Simulation summary

At the HSE06 hybrid DFT level, Ca on Hf's site next to La on Hf's site in monoclinic HfO2 (P21/c) (remark: the host may rearrange around Ca_Hf–La_Hf(-1); the host may rearrange around Ca_Hf(0)) shows a pair binding energy (energy released on pairing) for Ca<sub>Hf</sub><sup>0</sup> + La<sub>Hf</sub><sup>1-</sup> → (Ca<sub>Hf</sub>-La<sub>Hf</sub>)<sup>1-</sup> of 0.84 eV.
According to HSE06 hybrid DFT, Sr<sub>Zr</sub>-Sr<sub>Zr</sub> in monoclinic zirconia (P2<sub>1</sub>/c, #14) has a pair binding energy (energy released on pairing) for E<sub>F</sub> at midgap of -0.54 eV and a pair binding energy (energy released on pairing) for E<sub>F</sub> at the CBM of -0.54 eV.